CaBi4Si3O13 (P63) by r²SCAN => ΔE_hull 9 meV atom⁻¹, cohesive energy 5.25 eV/atom, density ρ 6.82 g cm⁻³, energy of formation including the spin-orbit interaction -2.195 eV/atom
diopside (CaMgSi2O6) (C2/c) by r²SCAN => ΔE_hull 0.0 meV atom⁻¹, cohesive energy 6.21 eV/atom, density ρ 3.27 g cm⁻³ [expt.: density = 3.3 g/cm³ (diopside, approximate value)]
Ca5TaN5 (Pbcm) by r²SCAN => ΔE_hull 0.0 meV atom⁻¹, cohesive energy 5.16 eV/atom, density ρ 4.20 g cm⁻³, energy of formation including the spin-orbit interaction -1.311 eV/atom
CsRbPbBr4 (I4mm) by r2SCAN+rVV10 => ΔE_hull 61 meV atom⁻¹, cohesive energy 3.10 eV/atom, density ρ 4.13 g cm⁻³, energy of formation including the spin-orbit interaction -1.536 eV/atom
LiBaBiCl6 (P312) by r2SCAN+rVV10 => ΔE_hull 52 meV atom⁻¹, cohesive energy 3.57 eV/atom, density ρ 3.55 g cm⁻³, energy of formation including the spin-orbit interaction -1.938 eV/atom
K3PaU2O9 (P-3m1) by r²SCAN => ΔE_hull 0.0 meV atom⁻¹, cohesive energy 6.28 eV/atom, density ρ 6.64 g cm⁻³, energy of formation including the spin-orbit interaction -3.282 eV/atom
NiPuF6 (R-3) by r2SCAN+U => ΔE_hull 56 meV atom⁻¹, density ρ 5.94 g cm⁻³, energy of formation including the spin-orbit interaction -3.277 eV/atom
Ag2Ga2Te3S (C2) by r2SCAN+rVV10 => ΔE_hull 20 meV atom⁻¹, cohesive energy 3.24 eV/atom, density ρ 5.79 g cm⁻³, energy of formation including the spin-orbit interaction -0.355 eV/atom
CaO3 (Aea2) by r²SCAN => ΔE_hull 89 meV atom⁻¹, cohesive energy 4.19 eV/atom, density ρ 3.03 g cm⁻³
Ba3CoTa2O9 (P-3m1) by r2SCAN+U => ΔE_hull 0.0 meV atom⁻¹, density ρ 7.87 g cm⁻³, energy of formation including the spin-orbit interaction -3.149 eV/atom
PuBrCl2 (Cc) by r2SCAN+rVV10 => ΔE_hull 87 meV atom⁻¹, cohesive energy 4.19 eV/atom, density ρ 5.05 g cm⁻³, energy of formation including the spin-orbit interaction -2.203 eV/atom
Li2H2Te (Immm) by r²SCAN => ΔE_hull 74 meV atom⁻¹, cohesive energy 2.66 eV/atom, density ρ 3.13 g cm⁻³, energy of formation including the spin-orbit interaction -0.639 eV/atom
KReF6 (R-3m) by r²SCAN => ΔE_hull 0.0 meV atom⁻¹, cohesive energy 4.34 eV/atom, density ρ 4.63 g cm⁻³, energy of formation including the spin-orbit interaction -2.628 eV/atom
ZnGa2Te2S2 (C2) by r2SCAN+rVV10 => ΔE_hull 50 meV atom⁻¹, cohesive energy 3.32 eV/atom, density ρ 4.89 g cm⁻³, energy of formation including the spin-orbit interaction -0.616 eV/atom
Cm2Ti2O5S2 (I4/mmm) by r²SCAN => ΔE_hull 0.0 meV atom⁻¹, cohesive energy 6.47 eV/atom, density ρ 7.19 g cm⁻³, total magnetization 0.00 μB per formula unit, energy of formation including the spin-orbit interaction -3.092 eV/atom
C11H15ClN4O2 (P-1) by r2SCAN+rVV10 => ΔE_hull 313 meV atom⁻¹, cohesive energy 4.55 eV/atom, density ρ 1.56 g cm⁻³